First-principles data

* BaBi2Se4 in R-3m: rVV10 conventional cell volume (hexagonal axes) 667.9 Å³, number of formula units Z 3, volume per atom 31.80 Å³
* Ag2Fe6GdSn4 in P6/mmm, hexagonal: PBE+U unit cell volume (13 atoms) 222.9 Å³, volume per atom 17.15 Å³
* AlCdGaNa2Te8Zn3 in P1, triclinic: optPBE-vdW cell volume V 535.6 Å³, number of formula units Z 1
* La2RhPt4Sn3 in P-4m2: r2SCAN meta-GGA volume of the unit cell 215.2 Å³, number of formula units Z 1, volume per atom 21.52 Å³